| crystal | symmetry | case | experimental value | method | result |
|---|---|---|---|---|---|
| polar orthorhombic ZrO2 | - | Cr(Zr) center | - | r2SCAN with HSE06 band edges | ZPL position for electron capture by a center of charge 0 3.42 eV; lattice relaxation energy for electron capture by the 0 charge state 1.18 eV; average phonon energy for electron capture in charge state 0 70 meV; lower bound on the electron–phonon coupling strength (Huang–Rhys S) for electron capture at defect charge 0 16.8; classical barrier height E_b for radiationless electron capture at defect charge 0 1.07 eV; photoluminescence peak energy for radiative recombination of a conduction-band electron with the defect in charge state 0 2.24 eV |
| BaThIr4Ge4 | No. 123 | - | - | DFT (r2SCAN) | ΔH_f -0.72 eV atom⁻¹ |
| BaAg2Ga | No. 166 | - | - | DFT (r2SCAN) | ε_1 at 633 nm -8.3; imaginary part of the relative permittivity at 633 nm 9.5 |
| LaCu2GaSi | No. 129 | - | - | DFT (r2SCAN) | TCR at 300 K 0.36 % per K; resistivity ρ at T = 77 K 2.9 uOhm cm; 300 K resistivity of a 8 nm line along the most conductive of the three axes 31 uOhm cm; current-weighted carrier mean free path ℓ (300 K) 8.5 nm; Drude relaxation time at 300 K 11 fs; electronic thermal conductivity LσT at 300 K (Wiedemann–Franz) 42 W/m-K |
| C6H7BrO4 | P-1 | - | - | r2SCAN+rVV10 shifted to the HSE06 gap | refractive index n (λ → ∞) 1.64; ε_∞ 2.70; refractive index at 589 nm 1.66; long-wavelength birefringence 0.068; birefringence (λ = 589 nm) 0.071; Abbe's number 52 |
| BaZn3V2O8(OH)2 | No. 166 | - | - | DFT (r2SCAN) | modulus of rigidity (G) 38.5 GPa; Young modulus 103 GPa; Poisson ratio (ν) 0.33; density ρ 4.65 g/cm³; inverse volume compressibility 101 GPa; elastic anisotropy index Aᵁ 0.31 |
| Pt3P4 | No. 1 | - | - | r2SCAN+rVV10 | volume 15.8 Å3/atom |
| LiV3Cl8 | No. 166 | - | - | r2SCAN+U+rVV10 | volume 21.4 Å3/atom |
| 1T-HfSe2 | P-3m1 | -0.8% uniaxial strain along [11-20] | unstrained HfSe2 (P-3m1): band gap = 1.1 eV | HSE06+D3(BJ) | calculated energy gap 0.73 eV |
| LuSBr | No. 59 | - | - | r2SCAN+rVV10 | mean Bader charge on lutetium atoms 2.01 e; mean Bader charge on sulfur atoms -1.33 e; mean Bader charge on bromine atoms -0.69 e |
| Pd3Au2Sn2 | No. 166 | - | - | DFT (r2SCAN) | ε_1 at 633 nm -2.8; imaginary part of the relative permittivity at 633 nm 13 |
| TlVHCl6 | No. 1 | - | - | r2SCAN+U+rVV10 | Curie transition temperature 4.1 K; molecular-field ordering temperature 5.4 K; T_CW 5.4 K; magnon energy bandwidth 5.2 meV; spin-wave stiffness 20 meV Å²; exchange stiffness constant 0.04 pJ/m |
| ScMgInSn | No. 47 | - | - | DFT (r2SCAN) | volume 22.1 Å3/atom |
| Y3Zn | P4/mmm | neutral O interstitial, 32-atom cell | - | DFT (r2SCAN) | displacement d_max of the most displaced host atom 0.219 Å |
| olivine Cd2GeO4(100) slab | - | - | - | r2SCAN+rVV10 | surface energy σ 1.00 J/m² |
| Zr2Co2Ni | No. 71 | - | - | DFT (r2SCAN) | density ρ 8.000 g/cm³; mean nearest-neighbour (NN) spacing 2.425 Å; unit cell dimension a 3.959 Å; length of lattice vector b 5.018 Å; length of lattice vector c 7.502 Å; mean distance between the nickel site and the 4 closest atoms 2.408 Å |